Computed values

Crystal  Space group  Method  Energy above the ground-state hull [meV per atom]  ρ_calc [g cm⁻³]  DFT+SOC formation energy [eV per atom]
FrAuPo2  P4/mbm  r²SCAN+rVV10  49  8.44  -0.396